First-principles data

Q: What does DFT (PBEsol) give for HfSnSe2Te2 (C2/m)?
A: The cell volume V is 335.6 Å³ and the number of atoms in the cell is 12.

Q: What does vdW-DF2 give for cubic ordered GaSb₀.₂₅As₀.₇₅ (P-43m)?
A: The cell volume V is 226.2 Å³, the number of atoms in the cell is 8 and the volume per atom is 28.27 Å³.

Q: What does r2SCAN+rVV10 give for monoclinic GeHoNaSnTe₄ (P2/m)?
A: The cell volume V is 488.2 Å³, the number of atoms in the cell is 16 and the volume per atom is 30.51 Å³.

Q: What does r2SCAN+D4 give for Heusler HfInPd₂?
A: The cell volume V (Z = 4) is 278.6 Å³.

Q: What does r2SCAN+rVV10 give for AuGeSe3 (P-1)?
A: The cell volume V (10 atoms) is 269.3 Å³.

Task: estimate the r2SCAN+rVV10 result for GaVCl3 (R3c).
Answer: cell volume V (hexagonal axes, 30 atoms) 678.0 Å³ and volume per atom 22.60 Å³

Task: estimate the PBEsol+D3 result for rhombohedral Al₃As₃In₂P₂ (R3m).
Answer: cell volume V (hexagonal axes, 30 atoms) 716.0 Å³

Task: estimate the DFT (PBEsol) result for monoclinic Ga₂SeTe₂ (Cc).
Answer: cell volume V (20 atoms) 578.9 Å³

Q: What does OFR2 give for rhombohedral ordered Si₀.₅Sn₀.₅ (R-3m)?
A: The cell volume V (hexagonal axes) is 320.4 Å³ and the number of atoms in the cell is 12.

Q: What does PET-OMat-S (machine-learned potential) give for tetragonal ordered W₀.₅Mo₀.₅Rh (P4/mmm)?
A: The cell volume V (4 atoms) is 59.41 Å³.

Task: estimate the PET-OMat-S (machine-learned potential) result for orthorhombic Pb₃Pt₅ (Cmmm) (remark: doubtful: it relaxed to a cell whose proportions differ from the given one's by over 8%).
Answer: cell volume V (Z = 2) 310.7 Å³

Task: estimate the DFT (PBEsol) result for Ag4SiCSe6 (Pm).
Answer: cell volume V 273.8 Å³ and number of atoms in the cell 12

Task: estimate the r2SCAN meta-GGA result for monoclinic Au₂CdRb₂ (C2/c).
Answer: cell volume V 641.0 Å³ and number of formula units Z 4

Task: estimate the r2SCAN meta-GGA result for tetragonal BaCuGaGe₂ (I-4m2).
Answer: cell volume V (10 atoms) 211.3 Å³ and volume per atom 21.13 Å³

Q: What does rev-vdW-DF2 give for trigonal Se₆Sn₂Te (P-31m)?
A: The cell volume V is 241.5 Å³ and the number of atoms in the cell is 9.

Q: What does HSE06 hybrid DFT give for trigonal Be₂HgS₂Te (P3m1)?
A: The cell volume V is 246.9 Å³, the number of atoms in the cell is 12 and the volume per atom is 20.57 Å³.

Q: What does DFT (PBEsol) give for Cs8AgAu3Bi4 (C2/m)?
A: The cell volume V is 1349 Å³, the number of atoms in the cell is 32 and the volume per atom is 42.15 Å³.

Q: What does r2SCAN meta-GGA give for monoclinic Ge₂Sn₃ (C2)?
A: The cell volume V is 1201 Å³ and the number of formula units Z is 8.

Q: What does DFT (PBE) give for cubic ordered In₀.₅Ga₀.₅Sb (F-43m)?
A: The cell volume V (64 atoms) is 2132 Å³.

Task: estimate the DFT (PBEsol) result for monoclinic GeO₈Sc₄ (C2/m).
Answer: cell volume V (26 atoms) 307.8 Å³

Task: estimate the r2SCAN+U result for triclinic In₂Ni₇O₂₆Si₈ (P1).
Answer: cell volume V (Z = 1) 439.9 Å³

Task: estimate the PET-MAD-S 1.6 (machine-learned potential) result for orthorhombic As₃Ga₂In₄Sb₃ (Amm2).
Answer: cell volume V (Z = 2) 596.1 Å³ and volume per atom 24.84 Å³

Q: What does HISS give for Cs2MgGeTe4 (I-42m)?
A: The cell volume V (Z = 2) is 618.1 Å³.

Q: What does r2SCAN+rVV10 give for orthorhombic CHf₄N (Cmmm)?
A: The cell volume V is 188.3 Å³ and the number of atoms in the cell is 12.